TbMnSi (space group #129)
functional: DFT-r2SCAN
μ_net without 4f moments: 0.00 μB per formula unit

NdMn3V4O12 (space group #148)
functional: r2SCAN+U
μ_net without 4f moments: 20.00 μB per formula unit
magnetisation excluding the 4f contribution: 1.12 T

Nd5Tl3 (space group #140)
functional: DFT-r2SCAN
μ_net without 4f moments: 0.51 μB per formula unit
magnetisation excluding the 4f contribution: 0.024 T
percent spin polarization at the Fermi level excluding 4f moments: 22

Ho2FeC4 (space group #72)
functional: DFT-r2SCAN
μ_net without 4f moments: 0.00 μB per formula unit

PrScGe (space group I4/mmm)
functional: DFT-r2SCAN
μ_net without 4f moments: 1 μB per formula unit
magnetisation excluding the 4f contribution: 0.15 T
percent spin polarization at the Fermi level excluding 4f moments: 52

Tm3Co2Ge4 (space group #12)
functional: DFT-r2SCAN
μ_net without 4f moments: 0.00 μB per formula unit

PrCo2As2 (space group #139)
functional: DFT-r2SCAN
μ_net without 4f moments: 1.91 μB per formula unit
magnetisation excluding the 4f contribution: 0.27 T
percent spin polarization at the Fermi level excluding 4f moments: 5

Na4NdPu3S8 (space group #166)
functional: DFT-r2SCAN
μ_net without 4f moments: 15.00 μB per formula unit
magnetisation excluding the 4f contribution: 0.46 T

HoCr4Al8 (space group #139)
functional: DFT-r2SCAN
μ_net without 4f moments: 0.00 μB per formula unit